Calculated properties

With DFT-r2SCAN, we obtain for MgRuGe4 (space group I4/mcm, no. 140) a volume of 16.9 Å³/atom. Calculations on Ga2SbSe (space group C2/m) with SG4 yield a volume of 21.3 Å³/atom. Calculations on La2CuTi3O10 (space group I-4m2) with DFT-r2SCAN yield a volume of 12.0 Å³/atom. Calculations on Y8P3Te3Se (space group R-3m) with r²SCAN+rVV10 yield a volume of 26.6 Å³/atom.